Computed values

CaMgCoF₆ (No. 163) was studied in r2SCAN+U, where its vibrational entropy (50 K) equals 11.7 J/(mol K), its vibrational entropy (100 K) equals 48.6 J/(mol K), its vibrational entropy (200 K) equals 133.2 J/(mol K), its vibrational entropy (298 K) equals 203.4 J/(mol K), its vibrational entropy (600 K) equals 346.5 J/(mol K) and its vibrational entropy (1000 K) equals 457.2 J/(mol K).
Na₅ErMo₄O₁₆ (No. 88) was studied in r2SCAN, where its vibrational entropy (50 K) equals 47 J/(mol K), its vibrational entropy (100 K) equals 164 J/(mol K), its vibrational entropy (200 K) equals 398 J/(mol K), its vibrational entropy (298 K) equals 580 J/(mol K), its vibrational entropy (600 K) equals 967 J/(mol K) and its vibrational entropy (1000 K) equals 1279 J/(mol K).
pyrochlore Sm₂Zr₂O₇ was studied in r2SCAN, where its vibrational entropy (50 K) equals 23 J/(mol K), its vibrational entropy (100 K) equals 70 J/(mol K), its vibrational entropy (200 K) equals 167 J/(mol K), its vibrational entropy (298 K) equals 248 J/(mol K), its vibrational entropy (600 K) equals 416 J/(mol K) and its vibrational entropy (1000 K) equals 551 J/(mol K).
Within r2SCAN+rVV10, Li₂Sn(OH)₆·2H₂O (No. 14) is found to have a vibrational entropy (50 K) of 13 J/(mol K), a vibrational entropy (100 K) of 50 J/(mol K), a vibrational entropy (200 K) of 143 J/(mol K), a vibrational entropy (298 K) of 231 J/(mol K), a vibrational entropy (600 K) of 449 J/(mol K) and a vibrational entropy (1000 K) of 653 J/(mol K).
Within r2SCAN+rVV10, CrP₂S₇ (No. 5) is found to have a vibrational entropy (50 K) of 36 J/(mol K), a vibrational entropy (100 K) of 93 J/(mol K), a vibrational entropy (200 K) of 197 J/(mol K), a vibrational entropy (298 K) of 276 J/(mol K), a vibrational entropy (600 K) of 435 J/(mol K) and a vibrational entropy (1000 K) of 559 J/(mol K).
orthorhombic CrVO4 (Cmcm) was studied in r2SCAN+U, where its vibrational entropy (50 K) equals 3.0 J/(mol K), its vibrational entropy (100 K) equals 16.2 J/(mol K), its vibrational entropy (200 K) equals 55.2 J/(mol K), its vibrational entropy (298 K) equals 92.4 J/(mol K), its vibrational entropy (600 K) equals 177.0 J/(mol K) and its vibrational entropy (1000 K) equals 248.4 J/(mol K).
Within r2SCAN, Rb2BeF4 (Pnma) is found to have a vibrational entropy (50 K) of 30.8 J/(mol K), a vibrational entropy (100 K) of 81.9 J/(mol K), a vibrational entropy (200 K) of 158.9 J/(mol K), a vibrational entropy (298 K) of 212.8 J/(mol K), a vibrational entropy (600 K) of 321.3 J/(mol K) and a vibrational entropy (1000 K) of 406.7 J/(mol K).
Within r2SCAN+rVV10, Cs₂S₂ (No. 71) is found to have a vibrational entropy (50 K) of 44.8 J/(mol K), a vibrational entropy (100 K) of 92.8 J/(mol K), a vibrational entropy (200 K) of 152.0 J/(mol K), a vibrational entropy (298 K) of 189.6 J/(mol K), a vibrational entropy (600 K) of 257.2 J/(mol K) and a vibrational entropy (1000 K) of 308.0 J/(mol K).
RbAuF4 (I4/mcm) was studied in r2SCAN, where its vibrational entropy (50 K) equals 42.6 J/(mol K), its vibrational entropy (100 K) equals 90.0 J/(mol K), its vibrational entropy (200 K) equals 159.0 J/(mol K), its vibrational entropy (298 K) equals 207.6 J/(mol K), its vibrational entropy (600 K) equals 304.2 J/(mol K) and its vibrational entropy (1000 K) equals 378.6 J/(mol K).
SrNi₄O₈ (No. 166) was studied in r2SCAN+U, where its vibrational entropy (50 K) equals 12 J/(mol K), its vibrational entropy (100 K) equals 42 J/(mol K), its vibrational entropy (200 K) equals 120 J/(mol K), its vibrational entropy (298 K) equals 199 J/(mol K), its vibrational entropy (600 K) equals 385 J/(mol K) and its vibrational entropy (1000 K) equals 541 J/(mol K).
Within r2SCAN+rVV10, PdF₅ (No. 15) is found to have a vibrational entropy (50 K) of 15.0 J/(mol K), a vibrational entropy (100 K) of 43.8 J/(mol K), a vibrational entropy (200 K) of 98.4 J/(mol K), a vibrational entropy (298 K) of 141.6 J/(mol K), a vibrational entropy (600 K) of 234.0 J/(mol K) and a vibrational entropy (1000 K) of 307.2 J/(mol K).
Within r2SCAN+rVV10, TaS₃ (No. 12) is found to have a vibrational entropy (50 K) of 8.0 J/(mol K), a vibrational entropy (100 K) of 26.8 J/(mol K), a vibrational entropy (200 K) of 67.6 J/(mol K), a vibrational entropy (298 K) of 100.0 J/(mol K), a vibrational entropy (600 K) of 164.8 J/(mol K) and a vibrational entropy (1000 K) of 214.4 J/(mol K).